Simulation summary

Crystal; Space group; System; Method; Remark; Result
CaLa3Te4; Cmmm, #65; -; r2SCAN; -; density of states N(E) averaged over approximately E_F ± 0.2 eV 0.571 states/eV per atom
zirconium tritelluride; P2_1/m, #11; at T = 600 K; r²SCAN+rVV10; -; "median group velocity of heat-carrying phonons along the direction of highest thermal conductivity 1.6 km/s; median lifetime of heat-carrying phonons along the direction of highest thermal conductivity 8.6 ps"
Ni8Ge2Si; C2/m; -; r2SCAN; -; "3d-projected local density of states at the Fermi level per eV per nickel atom 0.70; 4s-projected local density of states at the Fermi level per eV per germanium atom 0.086; 4p-projected local density of states at the Fermi level per eV per germanium atom 0.29; 3p-projected local density of states at the Fermi level per eV per silicon atom 0.28"
CsRbK4Cl6; C2/m; -; PBEsol; doubtful; orientationally averaged effective hole mass (harmonic average) 1.866 m₀
Ag2MgSiS4; I-42m; electrons; r²SCAN + SOC; -; "absolute Seebeck coefficient S(T = 900 K) at doping level N = 1e+18 cm⁻³ -466 μV/K; absolute Seebeck coefficient S(T = 900 K) at doping level N = 1e+19 cm⁻³ -272 μV/K; absolute Seebeck coefficient S(T = 900 K) at doping level N = 1e+20 cm⁻³ -108 μV/K"
rocksalt barium monotelluride; -; interstitial H atom; r²SCAN+rVV10 with HSE06 band edges; -; ZPL (e⁻ capture at q = 0) 1.34 eV
parascandolaite (potassium trifluoromagnesate); -; Mg antisite on the K site, in the growth regime where the defect forms most readily; r²SCAN with HSE06 band edges; -; "formation energy at the VBM for charge state +1 -4.86 eV; formation energy at the VBM for charge state 0 2.67 eV; formation energy at the VBM for charge state -1 11.03 eV"
ordered Cd0.2Zn0.8Se; I-4m2, #119; Zn vacancy, reduced coordinates (0, 0, 0.39), position 4e; r²SCAN with HSE06 band edges; further charges may be stable; "ZPL (e⁻ capture at q = -1) 1.18 eV; relaxation energy for electron capture in charge state -1 0.42 eV; mean phonon energy ħω for electron capture at q = -1 18 meV; lower bound on the Huang–Rhys factor S for electron capture in charge state -1 23.3; classical ΔE_b for nonradiative electron capture at charge -1 0.35 eV; PL band maximum ħω_max for radiative capture of a CBM electron in charge state -1 0.76 eV"
ScZrSi; P4/nmm, #129; -; r2SCAN; -; ρλ product along the least favorable axis 36.8 ×10⁻¹⁶ Ω m²
Rb3Ac(AsO4)2; P-3m1, #164; -; r2SCAN; -; "m* of holes parallel to the (001) plane 6.0 m₀; hole effective mass along [001] 7.1 m₀"
ordered K1.5Na0.5NiO2; C2/m, #12; temperature: 300; Boltzmann equation in the hybrid HSE06; -; avg. phonon linewidth/frequency (300 K, BTE, HSE06) 33.78 %
Eu(SeO3)Cl; Pnma, #62; -; r2SCAN; -; "hole effective mass along [100] 4.7 m₀; hole effective mass along [001] 20 m₀; hole mass along the b-axis 26 m₀"
ordered PbZr0.2Ti0.8O3; Cmm2, #35; holes in the valence band; r²SCAN + SOC; -; "peak relaxation-time-normalized power factor at 300 K 5.7 ×10¹⁰ W/(m K² s); peak relaxation-time-normalized power factor at 600 K 15 ×10¹⁰ W/(m K² s); peak relaxation-time-normalized power factor at 900 K 26 ×10¹⁰ W/(m K² s)"
tetragonal Hf3Si2(100) on top of cubic GaAs(100); -; -; r²SCAN+rVV10; -; "d_min (film–substrate) 2.41 angstrom; interface dipole (ID) -1.88 eV"
RbHoMgBr6; P-31c; -; r²SCAN+rVV10 shifted to the HSE06 gap; -; "ordinary refractive index at 589 nm 1.77; n (E ∥ c, λ = 589 nm) 1.76"
Sc2SnSe; R-3m, #166; -; MACE-MPA-0 (machine-learned potential); -; "polycrystalline shear modulus in the Voigt-Reuss-Hill approximation 33.55 GPa; VRH-averaged elastic modulus E 86.68 GPa; second-order elastic constant C11 99.90 GPa; second-order elastic constant C12 39.58 GPa; second-order elastic constant C13 60.13 GPa; second-order elastic constant C33 114.3 GPa"